Simulation summary

r2SCAN+rVV10 gives ZnCaBa in P4/nmm, tetragonal a ρλ along the worst axis of 32.9 ×10⁻¹⁶ Ω m² and a current spin polarisation P of -6 %.

r²SCAN predicts that MnErSi in Pnma, orthorhombic has a ρλ along the worst axis of 30.1 ×10⁻¹⁶ Ω m².

r²SCAN gives Ru₃MnTi₄ in P4/mmm, tetragonal a ρλ along the worst axis of 40.9 ×10⁻¹⁶ Ω m² and a current spin polarisation P of -22 %.

r²SCAN predicts that Ti8PdSn2 in C2/m has a ρλ along the worst axis of 42.6 ×10⁻¹⁶ Ω m².

r²SCAN gives AuNi₃Ca₂Ge₄ in P4̄m2, tetragonal a ρλ along the worst axis of 30.3 ×10⁻¹⁶ Ω m².

r²SCAN gives LaCu2GaSn in P4/nmm a ρλ along the worst axis of 20.7 ×10⁻¹⁶ Ω m².

r²SCAN predicts that PtRu₂Y₄ in R3̄m, rhombohedral has a ρλ along the worst axis of 26.2 ×10⁻¹⁶ Ω m².

r²SCAN gives Mo₅Sc in C2/m, monoclinic a ρλ along the worst axis of 14.4 ×10⁻¹⁶ Ω m².

r²SCAN gives Pd₂Ni₂TiZrHfAs₄ in Pm, monoclinic a ρλ along the worst axis of 160 ×10⁻¹⁶ Ω m².

r2SCAN+rVV10 gives PdAg₂GeSe₄ in I4̄, tetragonal a ρλ along the worst axis of 25.9 ×10⁻¹⁶ Ω m².

r²SCAN predicts that Sc₃Te in Pnma, orthorhombic has a ρλ along the worst axis of 163 ×10⁻¹⁶ Ω m².

r²SCAN gives Ag₃Ca₆N in P2₁/c, monoclinic a ρλ along the worst axis of 61.1 ×10⁻¹⁶ Ω m².

r²SCAN predicts that CoMnCr2Se6 in R3 has a ρλ along the worst axis of 62.4 ×10⁻¹⁶ Ω m² and a current spin polarisation P of 97 %.

r²SCAN predicts that MnPd3Ge2 in Pnma has a ρλ along the worst axis of 36.4 ×10⁻¹⁶ Ω m² and a current spin polarisation P of 51 %.

r2SCAN+rVV10 gives PaYCs₂Se₄ in P2/m, monoclinic a ρλ along the worst axis of 742 ×10⁻¹⁶ Ω m².

r2SCAN+rVV10 gives RhBi3 in Pnma a ρλ along the worst axis of 29.6 ×10⁻¹⁶ Ω m².

r²SCAN gives TiNi15Ge4 in P4/mmm a ρλ along the worst axis of 36.6 ×10⁻¹⁶ Ω m².

r²SCAN gives Au₂Mg₃ in I4/mmm, tetragonal a ρλ along the worst axis of 11.5 ×10⁻¹⁶ Ω m².

r²SCAN predicts that LaPtAuGa2 in P4/nmm has a ρλ along the worst axis of 81.6 ×10⁻¹⁶ Ω m².

r²SCAN predicts that AlInCu₂Rh₂Hf₂ in P4̄m2, tetragonal has a ρλ along the worst axis of 13.0 ×10⁻¹⁶ Ω m².

r²SCAN predicts that CrMoP₂ in P6₃/mmc, hexagonal has a ρλ along the worst axis of 45.6 ×10⁻¹⁶ Ω m².

r²SCAN predicts that Ir₂V₃Nb₃ in R32, rhombohedral has a ρλ along the worst axis of 14.2 ×10⁻¹⁶ Ω m².

r²SCAN gives Ni₂Sr₃As₃ in Cmcm, orthorhombic a ρλ along the worst axis of 159 ×10⁻¹⁶ Ω m².

r²SCAN predicts that GaNiTb in Pnma, orthorhombic has a ρλ along the worst axis of 22.8 ×10⁻¹⁶ Ω m².